Calculated properties

SevenNet-0 (machine-learned potential) run on orthorhombic NbAu4 (space group No. 69) (remark: doubtful: it relaxed to a cell whose proportions differ from the given one's by over 8%) finished: unit cell volume (20 atoms) = 364.1 Å³
r2SCAN+U run on orthorhombic CeGaO3 (space group No. 62) finished: unit cell volume (Z = 4) = 234.2 Å³
MACE-MPA-0 (machine-learned potential) run on trigonal MoSiC2 (space group No. 156) finished: volume of the unit cell (Z = 2) = 92.13 Å³
HSE run on hexagonal BaGa2O4 (space group No. 182) finished: unit cell volume (Z = 2) = 224.2 Å³
GGA-PBEsol run on orthorhombic WMo (space group No. 40) finished: conventional cell volume = 252.7 Å³, number of formula units Z = 8, volume per atom = 15.79 Å³
PET-MAD-S 1.6+D3(BJ) (machine-learned potential) run on WSSe (space group R3m) finished: unit cell volume (hexagonal axes, Z = 3) = 172.5 Å³
GGA-PBEsol run on AgGaClBr3 (space group P1) finished: conventional cell volume (Z = 1) = 187.0 Å³, volume per atom = 31.17 Å³
GGA-PBE run on Sb4Bi3Br3 (space group C2/m) finished: cell volume = 700.8 Å³, number of formula units Z = 2, volume per atom = 35.04 Å³
LAK run on trigonal MoGaN2 (space group No. 156) finished: unit-cell volume (Z = 1) = 48.23 Å³, volume per atom = 12.06 Å³
r²SCAN run on orthorhombic Y3Co2 (space group No. 58) finished: cell volume (Z = 4) = 464.0 Å³, volume per atom = 23.20 Å³
r²SCAN run on orthorhombic Hf10Zn4AlGa (space group No. 65) finished: unit cell volume = 605.0 Å³, number of formula units Z = 2, volume per atom = 18.91 Å³
HSE run on cubic Tb3Ga5O12 (space group No. 230) finished: unit cell volume = 1882 Å³, number of atoms in the cell = 160
PET-OMat-S (machine-learned potential) run on orthorhombic Ru3Al (space group No. 71) finished: volume of the conventional unit cell (8 atoms) = 110.0 Å³
r²SCAN run on trigonal Cu2SnS4 (space group No. 164) finished: unit cell volume (7 atoms) = 135.5 Å³
r2SCAN+rVV10 run on alpha-NbO2 (space group I41/a) finished: unit cell volume = 1121 Å³, number of formula units Z = 32, volume per atom = 11.68 Å³
MACE-MPA-0 (machine-learned potential) run on rhombohedral Ca2LuSbO6 (space group No. 148) finished: unit-cell volume (hexagonal axes, Z = 3) = 399.1 Å³
vdW-DF-C09 run on monoclinic Al5NP3Sb (space group No. 8) finished: unit cell volume (Z = 2) = 393.8 Å³
GFN1-xTB (tight binding) run on Ti5NbC2 (space group Pm) (remark: doubtful) finished: unit cell volume = 105.8 Å³, number of atoms in the cell = 8, volume per atom = 13.23 Å³
r2SCAN+D4 run on rhombohedral Si5Br12 (space group No. 146) finished: unit cell volume (hexagonal axes, 51 atoms) = 1628 Å³
GGA-PBEsol run on tetragonal IrRh2Ni2Al5 (space group No. 123) finished: unit cell volume (10 atoms) = 126.6 Å³, volume per atom = 12.66 Å³
r2SCAN+D3(BJ) run on ZnSe finished: unit cell volume (Z = 4) = 177.5 Å³
rSCAN run on hexagonal YP2 (space group No. 191) finished: unit cell volume (3 atoms) = 55.69 Å³
PBE+D3(BJ) run on trigonal MoReS3Se (space group No. 156) finished: unit-cell volume = 104.8 Å³, number of atoms in the cell = 6
PET-OMAD-S (machine-learned potential) run on antifluorite Li2Se finished: unit-cell volume = 210.4 Å³, number of atoms in the cell = 12
PBE+D3 run on B2 TmCd finished: cell volume V = 48.48 Å³, number of atoms in the cell = 2, volume per atom = 24.24 Å³
GGA-PBE run on rhombohedral CuGaPCl (space group No. 160) finished: unit-cell volume (hexagonal axes) = 252.0 Å³, number of atoms in the cell = 12, volume per atom = 21.00 Å³
r2SCAN+U run on tetragonal CsCoO2 (space group No. 129) finished: unit cell volume = 139.8 Å³, number of formula units Z = 2
r2SCAN+rVV10 run on Ba2PdZn (space group R3m) finished: volume of the conventional unit cell (hexagonal axes, 12 atoms) = 444.7 Å³, volume per atom = 37.06 Å³
HSE run on tetragonal Ir3NiSi2 (space group No. 115) finished: cell volume V = 84.22 Å³, number of formula units Z = 1
SevenNet-l3i5 (machine-learned potential) run on trigonal Co2Cu3In5 (space group No. 156) (remark: doubtful: it relaxed to a cell whose proportions differ from the given one's by over 8%) finished: unit-cell volume = 185.0 Å³, number of atoms in the cell = 10
GGA-PBEsol run on rhombohedral Sc2CO (space group No. 166) finished: cell volume V (hexagonal axes, 12 atoms) = 140.6 Å³
HSE run on rhombohedral AgNO3 (space group No. 167) finished: cell volume (hexagonal axes) = 418.4 Å³, number of atoms in the cell = 30